Computed values

Q: What does DFT-HSE06 give for RhRuZrMg (F-43m, cubic) (remark: without LO-TO splitting)?
A: The highest zone-center phonon frequency is 306 cm-1.

Q: What does r²SCAN with HSE06 band edges give for a Hf₅Si₃ contact to Si(100), with F segregation (remark: this method failed its lab check)?
A: The electron barrier is 0.33 eV and the hole barrier is 0.79 eV.

Task: estimate the DFT-r2SCAN result for IrCo₂ (Immm, orthorhombic).
Answer: width of hyperbolic range 0.00 eV and mean interband ε2 from 800 to 2500 nm 46

Q: What does DFT-r2SCAN give for CuMnHf₂ (Fm-3m, cubic)?
A: The wavelength (dip in reflectance) is 440 nm and the reflectance (dip in reflectance) is 43 %.

Task: estimate the r²SCAN+rVV10 with HSE06 band edges result for a film of zinc-blende BeTe(110) on tetragonal CuGaSe₂(110), lattice match 3 (remark: this method missed its lab check).
Answer: valence offset (film less substrate) 0.06 eV and conduction offset (film less substrate) 1.08 eV

Q: What does r²SCAN+rVV10 with HSE06 band edges give for a missing oxygen atom in PdGeO₄ (C2/m, monoclinic) (4i position, fractional coordinates 0.11, 0, 0.38) (remark: further charges may be stable)?
A: The transition level above valence band (+2/+1) is 0.59 eV, the transition level below conduction band (+2/+1) is 2.52 eV, the transition level above valence band (+1/0) is 1.92 eV and the transition level below conduction band (+1/0) is 1.19 eV.

Task: estimate the DFT-r2SCAN result for the AlGa₃N₄ (011) surface (Pm, monoclinic) (top layer GaAlN₂, then Ga₂N₂, from the bulk band edges).
Answer: surface ionization energy 5.97 eV

Task: estimate the r²SCAN+rVV10 with HSE06 band edges result for Mg on Sc's site in ScSb3Te6 (R-3m) (in the growth that favours it most).
Answer: formation energy with Fermi level in mid gap -0.20 eV

Q: What does DFT-r2SCAN give for CuNiHfMg (F-43m, cubic)?
A: The interband ε2 (3 eV) is 14 and the interband ε2 (5 eV) is 8.5.

Task: estimate the DFT-r2SCAN result for wurtzite AlP (P6₃mc, hexagonal) (+1.6% (0001) biaxial strain).
Answer: strain normal to the (0001) plane -0.722 %

Q: What does PET-OMat-S (machine-learned potential) give for Zr₃MgN₄ (Pm-3m, cubic)?
A: The shear modulus (Hill average) is 158.6 GPa, the Young's modulus (Hill average) is 384.7 GPa, the elastic constant C11 is 461.7 GPa, the elastic constant C12 is 104.5 GPa, the elastic constant C44 is 146.4 GPa and the Poisson's ratio (Hill average) is 0.213.

Task: estimate the DFT-r2SCAN result for ZnCd₄S₄Se (R3m, rhombohedral).
Answer: hole mass (harmonic mean over directions) 0.354 m_e